Ti$_{6}$Ga$_{2}$C [P4/mmm, tetragonal], tungsten dopant on a titanium site (12-fold site), 1 in 24 by r²SCAN -> near-Fermi-level density of states (DOS, window half-width ≈ 0.4 eV) 0.912 states/eV per atom
LaY$_{2}$Ge$_{4}$ [Immm, orthorhombic] by r²SCAN -> plasma energy ħω_p 2.99 eV, rms Fermi velocity ⟨v_F²⟩^(1/2) 4.56 ×10⁵ m/s, electrical resistivity times electron MFP 28.8 ×10⁻¹⁶ Ω m², ω$_{p}$,min 2.01 eV, highest plasma frequency ω$_{p}$ in any direction 3.85 eV, electrical resistivity times electron mean free path (ρ·λ) for transport along the best axis 17.7 ×10⁻¹⁶ Ω m²